First-principles data

| Crystal | Symmetry | Functional | Unit-cell volume (32 atoms) [Å³] | Volume per atom [Å³] |
|---|---|---|---|---|
| W7N | C2/m, No. 12 | DFT (r2SCAN) | 464.0 | 14.50 |